Calculated properties

r2SCAN gives TaNb2Mn9 in #166 a distance to the convex hull of 128 meV atom⁻¹, an E_coh of 4.07 eV atom⁻¹, a total DOS at the Fermi energy of 0.75 per eV per atom, a bare Sommerfeld coefficient of 21.1 mJ/(mol K²), a ρ of 8.35 g/cc and a formation energy per atom including spin-orbit coupling of 0.086 eV atom⁻¹.
r2SCAN gives RbZn2F6 in P-31m a distance to the convex hull of 42 meV atom⁻¹, an E_coh of 3.41 eV atom⁻¹, a total DOS at the Fermi energy of 0.44 per eV per atom, a bare Sommerfeld coefficient of 9.36 mJ/(mol K²) and a ρ of 3.73 g/cc.
r2SCAN gives La2Ni12P7 in #174 a distance to the convex hull of 60 meV atom⁻¹, an E_coh of 4.92 eV atom⁻¹, a total DOS at the Fermi energy of 0.44 per eV per atom, a bare Sommerfeld coefficient of 21.8 mJ/(mol K²) and a ρ of 7.39 g/cc.
As measured, TiAl (L1_0, P4/mmm) has a cohesive energy of 4.51 eV per atom. As measured, TiAl (γ, P4/mmm) has a density of 3.83 g/cm³. r2SCAN gives TiAl in Cmcm a distance to the convex hull of 55 meV atom⁻¹, an E_coh of 4.53 eV atom⁻¹, a total DOS at the Fermi energy of 0.72 per eV per atom, a bare Sommerfeld coefficient of 3.38 mJ/(mol K²) and a ρ of 3.80 g/cc.
r2SCAN gives Cr6AlGe in #200 a distance to the convex hull of 99 meV atom⁻¹, an E_coh of 3.52 eV atom⁻¹, a total DOS at the Fermi energy of 0.43 per eV per atom, a bare Sommerfeld coefficient of 8.00 mJ/(mol K²) and a ρ of 6.52 g/cc.
r2SCAN gives Pd3PtGa4 in #146 a distance to the convex hull of 0.0 meV atom⁻¹, an E_coh of 4.34 eV atom⁻¹, a total DOS at the Fermi energy of 0.24 per eV per atom, a bare Sommerfeld coefficient of 4.56 mJ/(mol K²), a ρ of 11.14 g/cc and a formation energy per atom including spin-orbit coupling of -0.664 eV atom⁻¹.
r2SCAN gives NbVIr2 in P4/mmm a distance to the convex hull of 30 meV atom⁻¹, an E_coh of 6.92 eV atom⁻¹, a total DOS at the Fermi energy of 0.67 per eV per atom, a bare Sommerfeld coefficient of 6.36 mJ/(mol K²), a ρ of 14.69 g/cc and a formation energy per atom including spin-orbit coupling of -0.582 eV atom⁻¹.
r2SCAN predicts that Nb2V in #139 has a distance to the convex hull of 66 meV atom⁻¹, an E_coh of 5.81 eV atom⁻¹, a total DOS at the Fermi energy of 1.10 per eV per atom, a bare Sommerfeld coefficient of 7.74 mJ/(mol K²) and a ρ of 7.83 g/cc.
r2SCAN predicts that ZrNb4Mo5 in P4/mmm has a distance to the convex hull of 47 meV atom⁻¹, an E_coh of 6.04 eV atom⁻¹, a total DOS at the Fermi energy of 0.77 per eV per atom, a bare Sommerfeld coefficient of 18.0 mJ/(mol K²) and a ρ of 9.20 g/cc.
r2SCAN predicts that Ca8Pt2Au in #8 has a distance to the convex hull of 74 meV atom⁻¹, an E_coh of 3.44 eV atom⁻¹, a total DOS at the Fermi energy of 0.68 per eV per atom, a bare Sommerfeld coefficient of 17.5 mJ/(mol K²), a ρ of 4.48 g/cc and a formation energy per atom including spin-orbit coupling of -0.565 eV atom⁻¹.
r2SCAN gives NiRh4CuAl2 in #123 a distance to the convex hull of 33 meV atom⁻¹, an E_coh of 5.27 eV atom⁻¹, a total DOS at the Fermi energy of 0.46 per eV per atom, a bare Sommerfeld coefficient of 8.72 mJ/(mol K²) and a ρ of 9.45 g/cc.
r2SCAN gives Sc8P3Te3S in #166 a distance to the convex hull of 81 meV atom⁻¹, an E_coh of 4.97 eV atom⁻¹, a total DOS at the Fermi energy of 0.47 per eV per atom, a bare Sommerfeld coefficient of 16.7 mJ/(mol K²), a ρ of 4.28 g/cc and a formation energy per atom including spin-orbit coupling of -1.491 eV atom⁻¹.